DFT results

hybrid DFT (HSE06) gives AgYMgLi (I-4m2, tetragonal) (3 + 3 superlattice) a density of states within about 0.4 eV of the Fermi energy of 0.679 states/eV per atom.